Computed values

Crystal, Space group, Case, Theory, Result
IrCoNiAl3, Amm2, "(010) surface, 8.2 Å film", r2SCAN, magnetic moment 0.17 μB/atom
RuTaZr, I4mm, -, AM05, "near-Fermi-level density of states (DOS, window half-width ≈ 0.2 eV) 0.417 states/eV per atom; avg. Fermi velocity v_F 5.418 10⁵ m/s; orientationally averaged unscreened plasma frequency 4.487 eV; Drude plasma frequency for light polarized in the basal plane 4.920 eV; free-carrier plasma energy in the c direction 3.462 eV; directionally averaged resistivity–mean free path product 14.94 10⁻¹⁶ Ω m²"